Simulation summary

When ordered PtS0.6SeTe0.4 [#156] (2 GPa) is calculated with rVV10, the N(E) within ~0.4 eV of EF is 0.320 states/eV per atom.
We ran PBEsol on BiAu2AgBa4 [#160] (R3m-type order, 50% pairs of dissimilar atoms) and found that its N(E) within ~0.4 eV of EF is 0.564 states/eV per atom and its E − E(R-3m ordering) is -6.564 meV/atom.
We ran TM on a neutral Ag vacancy (next to 5 Ag, 5 Al and 2 Y) in YAg7Al5 [C2] (26-atom cell) and found that its N(E) within ~0.4 eV of EF is 0.332 states/eV per atom.
We ran r²SCAN on Si_P (next to 4 In) in AlIn2N2P [#6] (1-in-4 replacement) and found that its N(E) within ~0.4 eV of EF is 0.076 states/eV per atom.
When AgPdY2 [#123] is calculated with r2SCAN+SOC, the N(E) within ~0.4 eV of EF is 0.659 states/eV per atom.
We ran PBEsol+SOC on CuCrSe4 [#10] (keeping the CrAuSe4 lattice) and found that its N(E) within ~0.4 eV of EF is 0.364 states/eV per atom, its largest on-site spin moment is 2.834 μ_B and its magnitude of the largest atomic orbital magnetic moment is 0.017 μ_B.
When Ti_Zr in Fe3MoZr2 [#166] (1-in-12 replacement) is calculated with r²SCAN, the N(E) within ~0.4 eV of EF is 0.715 states/eV per atom, the spin polarization P close to the Fermi level is 0.11 %, the net spin magnetization integrated over the cell is 0.370 μ_B and the largest on-site spin moment is 2.517 μ_B.
When neutral V_Mg (site 1 of 2) in In4Pd4Mg5 [#2] (periodic cell with 26 atoms) is calculated with HSE06 (remark: doubtful), the N(E) within ~0.4 eV of EF is 0.258 states/eV per atom.
When La2Co4SiGeN2 [Amm2] (spins ferromagnetic) is calculated with HSE06, the N(E) within ~0.4 eV of EF is 0.335 states/eV per atom, the spin polarization P close to the Fermi level is -10.68 % and the largest on-site spin moment is 1.606 μ_B.
When Mo2WTiSi8 [#123] is calculated with rev-vdW-DF2, the N(E) within ~0.4 eV of EF is 0.244 states/eV per atom.
When Cu3YO4 [#223] is calculated with PBEsol, the N(E) within ~0.4 eV of EF is 0.391 states/eV per atom.
When PbRhIrSc3 [#139] (I4/mmm-type order, 80% pairs of dissimilar atoms) is calculated with r²SCAN, the N(E) within ~0.4 eV of EF is 0.519 states/eV per atom and the energy measured from that of the I4/mmm ordering with an unlike-pair fraction of 100% is 1.651 meV/atom.
When Pt2Ni2Ti [#13] (2/2 superlattice) is calculated with r²SCAN, the N(E) within ~0.4 eV of EF is 0.984 states/eV per atom, the spin polarization P close to the Fermi level is -32.92 % and the largest on-site spin moment is 0.949 μ_B.
When a neutral Pd-on-Cu antisite in RbPdCuF5 [Imma] (32-atom cell) is calculated with r²SCAN (remark: doubtful), the N(E) within ~0.4 eV of EF is 0.133 states/eV per atom, the spin polarization P close to the Fermi level is -60.26 %, the net spin magnetization integrated over the cell is 0.968 μ_B and the largest on-site spin moment is 1.420 μ_B.
When L12 Pd3Cr (-1.5% axial strain in the [001] direction) is calculated with HSE06, the N(E) within ~0.4 eV of EF is 0.774 states/eV per atom, the spin polarization P close to the Fermi level is -14.44 % and the largest on-site spin moment is 3.820 μ_B.
When CdCuNiY [#160] is calculated with TASK, the N(E) within ~0.4 eV of EF is 0.532 states/eV per atom.
When Ni3PdCa2As4 [#115] is calculated with AM05, the N(E) within ~0.4 eV of EF is 0.560 states/eV per atom.
We ran PBEsol on neutral H_i in Ga3S4 [#141] (periodic cell with 28 atoms) and found that its N(E) within ~0.4 eV of EF is 0.223 states/eV per atom.
When CoFeNbMg [#123] (2/2 superlattice) is calculated with HSE03, the N(E) within ~0.4 eV of EF is 0.193 states/eV per atom.
When W3NbS3Se5 [#156] ((0001) plane strained biaxially by +1%) is calculated with rev-vdW-DF2, the N(E) within ~0.4 eV of EF is 0.262 states/eV per atom, the total energy per atom referenced to zero strain is 2.634 meV/atom and the average in-plane stress (σxx + σyy)/2 (tensile > 0) is 2.279 GPa.
We ran r²SCAN on ordered HfIrCoIn0.5Ga0.5 [#115] (P-4m2-type order, 67% pairs of dissimilar atoms) and found that its N(E) within ~0.4 eV of EF is 0.520 states/eV per atom.
When neutral V_Au (site 1 of 3) in Zn6Au6Ca [#12] (periodic cell with 26 atoms) is calculated with HSE12s, the N(E) within ~0.4 eV of EF is 0.273 states/eV per atom.
When Ag2Pt3 [#1] is calculated with MS-B86bl, the N(E) within ~0.4 eV of EF is 0.862 states/eV per atom.
When Pb_Zr (next to 6 N) in Zr3HfCN3 [#99] (1-in-12 replacement) is calculated with HSE06, the N(E) within ~0.4 eV of EF is 0.228 states/eV per atom.